rock-salt RbBr (space group Fm-3m), at 3 GPa by PBEsol → isobaric heat capacity at 300 K 50.04 J/(mol K), absolute entropy at 298.15 K 97.76 J/(mol K); vs measured: RbBr (Fm-3m) at ambient pressure: standard entropy = 109.96 J/(mol K) (298 K); RbBr (fcc, Fm-3m) at ambient pressure: heat capacity = 52.8 J/(mol K) (298 K)
rock-salt ScBi by PBEsol → isobaric heat capacity at 300 K 48.76 J/(mol K), absolute entropy at 298.15 K 80.08 J/(mol K)
Li (space group Im-3m), at 3 GPa by PBEsol → isobaric heat capacity at 300 K 22.37 J/(mol K), absolute entropy at 298.15 K 24.76 J/(mol K); vs measured: Li (Im-3m) at ambient pressure: heat capacity = 24.41 J/(mol K) (273 to 373 K, mean over 0-100 C), standard entropy = 29 J/(mol K) (298 K)
LiI (space group P6_3mc) by LDA → isobaric heat capacity at 300 K 46.24 J/(mol K), absolute entropy at 298.15 K 80.66 J/(mol K), direction-averaged n(0) 1.849, signed birefringence (nε − nω) 0.012; vs measured: LiI (Fm-3m): heat capacity = 51 J/(mol K) (298 K), refractive index = 1.955 (at 589 nm, 298 K); LiI (cubic, Fm-3m): standard entropy = 86.7 J/(mol K) (298 K)